r²SCAN+rVV10 gives Cs2GeI4 in Fmm2 a unit cell volume (28 atoms) of 1292 Å³ and a volume per atom of 46.16 Å³.
PBEsol gives Y2InGaAl3Sb7 in Cm a unit cell volume (28 atoms) of 816.7 Å³.
PET-OMat-S (machine-learned potential) gives SnSi3C2Ge2 in Amm2 a cell volume V (16 atoms) of 270.2 Å³.
PBE gives TiMnGa in P63/mmc a unit cell volume (6 atoms) of 87.72 Å³.
r²SCAN+U gives Rb4TiRuO6 in Amm2 a volume of the unit cell of 427.2 Å³ and a number of atoms in the cell of 24.
r²SCAN gives SnNbSe2 in P-6m2 a volume of the conventional unit cell of 95.04 Å³ and a number of formula units Z of 1.
PBEsol predicts that InSb3Se2Te4 in Imm2 has a cell volume (Z = 2) of 567.6 Å³.
MACE-MPA-0 (machine-learned potential) gives WP in P-6m2 a conventional cell volume of 28.77 Å³, a number of formula units Z of 1 and a volume per atom of 14.38 Å³.
PBEsol predicts that Cr3Rh5 in Amm2 (remark: doubtful) has a volume of the unit cell (16 atoms) of 203.0 Å³.
r²SCAN gives BaCuSi2 in Cmcm a volume of the unit cell (16 atoms) of 341.7 Å³ and a volume per atom of 21.35 Å³.
HSE06 predicts that Mn2Ti3O8 in P4332 has a cell volume V (Z = 4) of 620.4 Å³.
LDA predicts that Sb2Se2S in C2/m has a unit cell volume (Z = 2) of 247.1 Å³.
MACE-MPA-0 (machine-learned potential) gives CoIn2 in I4/mcm a unit cell volume of 227.3 Å³ and a number of atoms in the cell of 12.
PET-OMAD-S (machine-learned potential) predicts that LuAg5 in C2/m (remark: doubtful: it relaxed to a cell whose proportions differ from the given one's by over 8%) has a conventional cell volume (Z = 2) of 218.4 Å³.
PET-OMat-S+D3(BJ) (machine-learned potential) gives GaInPSb in P3m1 a unit-cell volume of 108.5 Å³ and a number of formula units Z of 1.
PBEsol gives Sr2InVO6 in Fm-3m a volume of the conventional unit cell (Z = 4) of 502.9 Å³.
MACE-MPA-0 (machine-learned potential) gives InGaAl2O6 in R3 a conventional cell volume (hexagonal axes, 30 atoms) of 299.2 Å³.
PBEsol gives NaFe2Sb2 in I4/mmm a cell volume V (10 atoms) of 205.0 Å³.
SevenNet-0 (machine-learned potential) gives KNa5P2 in P-6m2 a volume of the conventional unit cell (8 atoms) of 211.1 Å³.
PET-OMat-S (machine-learned potential) gives Li3PS4 in I-42m a conventional cell volume (16 atoms) of 317.0 Å³.
PBE gives Ca2Nb3Co8Ni6 in R-3m a volume of the conventional unit cell (hexagonal axes) of 809.4 Å³ and a number of atoms in the cell of 57.
HSEsol gives Sr3TiSnO7 in I4mm a cell volume V of 316.1 Å³ and a number of formula units Z of 2.
r²SCAN predicts that LiVO3 in Pbcn has a cell volume of 472.0 Å³, a number of atoms in the cell of 40 and a volume per atom of 11.80 Å³.
r²SCAN+rVV10 predicts that CsTlTcBr6 in C2 has a cell volume (18 atoms) of 709.2 Å³ and a volume per atom of 39.40 Å³.